Simulation summary

formula  space group  case  functional  remark  defect formation energy with E_F halfway between the VBM and CBM [eV]
alpha-Zn2BaAs2  -  Ba-on-Zn antisite, growth environment most conducive to this defect, lattice site 4c (0.05, 0.25, 0.62)  r²SCAN with HSE06 band edges  -  2.73
Mg2AsN3  Cmc2_1  O-on-N substitution, 8b site (0.15, 0.19, 0.41), in equilibrium with the compound's decomposition products  r²SCAN with HSE06 band edges  -  1.38
WCa3O6  P2_1/c  O vacancy, lattice site 4e (0.17, 0.18, 0.45), growth environment where the defect forms most readily  r²SCAN with HSE06 band edges  further charges may be stable  -0.51
ZnTmCsSe3  Cmcm  Al-on-Zn substitution, growth conditions most conducive to defect formation  r²SCAN+rVV10 with HSE06 band edges  further charges may be stable  0.05
Bi10O24Se3  C2  F-on-O substitution, Wyckoff position 4c at (0.22, 0.28, 0.31), chemical potentials set by the host's decomposition phases  r²SCAN with HSE06 band edges  -  0.24
HT-clinoenstatite MgSiO3  -  Co-on-Mg substitution, lattice site 4e (0, 0.1, 0.25), growth environment where the defect forms most readily  r²SCAN with HSE06 band edges  further charges may be stable  0.48
Cd2MgSe2S  Cmc2_1  Mg vacancy, growth conditions most conducive to defect formation  r²SCAN+rVV10 with HSE06 band edges  -  1.72
perovskite ZrBaS3  -  La-on-Ba substitution, growth conditions most conducive to defect formation  r²SCAN+rVV10 with HSE06 band edges  -  -0.91
Y3CuSiS7  P63  Si vacancy, in the growth that favours it most  r²SCAN with HSE06 band edges  further charges may be stable  2.24
Hf2N2Se  P63/mmc  S on N's site, in the growth that favours it most  r²SCAN with HSE06 band edges  -  1.49
rhombohedral Al4C3  R-3m  C vacancy, growth environment most conducive to this defect, lattice site 6c (0, 0, 0.22)  r²SCAN with HSE06 band edges  further charges may be stable  1.65
Pt3Ta2Se8  Pbam  Ta-on-Pt antisite, 2a site, fractional coordinates 0, 0, 0, growth limit where the defect forms most readily  r²SCAN with HSE06 band edges  -  1.20
TiS2  R-3m  N-on-S substitution, growth conditions most conducive to defect formation  r²SCAN+rVV10 with HSE06 band edges  -  1.57
SrY2O4  Fd-3m  Cl on O's site, in the growth that favours it most  r²SCAN with HSE06 band edges  further charges may be stable  -0.33
MgSrGe  Pnma  Sr vacancy, growth conditions most conducive to defect formation  r²SCAN with HSE06 band edges  -  1.15
double perovskite Ca2NaIO6  -  F-on-O substitution, 4e site (0.26, 0.73, 0.43), in equilibrium with the decomposition products of the host  r²SCAN with HSE06 band edges  -  1.48
CaGeO3  I41/a  Ge on Ca's site, site 8c at 0 0 0, in the growth that favours it most  r²SCAN with HSE06 band edges  -  -1.20
BaGeSi3O9  P-6c2  interstitial O, in the growth that favours it most  r²SCAN with HSE06 band edges  further charges may be stable  2.87
Al2BiS4  P4/nnc  H interstitial defect, growth conditions most conducive to defect formation  r²SCAN with HSE06 band edges  -  1.58
In2BaSe4  Fddd  In vacancy, Wyckoff position 32h (0.09, 0.3, 0.25), at the chemical potential limit most favourable to the defect  r²SCAN+rVV10 with HSE06 band edges  -  2.16
AgAlSiSe4  I-4  Si on Al's site, in the growth that favours it most  r²SCAN+rVV10 with HSE06 band edges  further charges may be stable  0.83
spinel Sc2CdSe4  -  Cd-on-Sc antisite, growth conditions most conducive to defect formation  r²SCAN+rVV10 with HSE06 band edges  -  0.72
Sn2TeS3  C2/m  Sn vacancy, site 4i at 0.25 0 0.5, in the growth that favours it most  r²SCAN+rVV10 with HSE06 band edges  -  1.55
ZnCd2Te2Se  Cmc2_1  In-on-Cd substitution, growth conditions most conducive to defect formation  r²SCAN+rVV10 with HSE06 band edges  further charges may be stable  0.07
CaAl2SiO6  Cc  B on Si's site, in the growth that favours it most  r²SCAN with HSE06 band edges  -  -0.31
VNbCu6Te8  P-42m  Mg-on-Cu substitution, defect at 2f (0.5, 0, 0.5), synthesis conditions under which it forms most readily  r²SCAN+rVV10 with HSE06 band edges  -  1.21
AlAgSeS  Cc  H interstitial defect, growth conditions most conducive to defect formation  r²SCAN with HSE06 band edges  -  1.69
Mg2BO3F  Pnma  interstitial F, growth conditions most conducive to defect formation  r²SCAN with HSE06 band edges  further charges may be stable  2.06
wurtzite-stannite HgCu2SiS4  -  N-on-S substitution, 2a site, fractional coordinates 0, 0.36, 0.09, growth limit where the defect forms most readily  r²SCAN with HSE06 band edges  further charges may be stable  2.50
Hg2ZnTe3  Cc  F on Te's site, site 4a at 0.12 0.43 0.36, in the growth that favours it most  r²SCAN+rVV10 with HSE06 band edges  further charges may be stable  1.34
Sr5Ge2N6  C2/c  interstitial N, reservoirs: phases into which the host would decompose  r²SCAN with HSE06 band edges  further charges may be stable  2.05
Sb2S3  C2/m  Cl-on-S substitution, 4i site at (0.43, 0, 0.15), under the growth conditions most favorable for the defect  r²SCAN+rVV10 with HSE06 band edges  -  0.32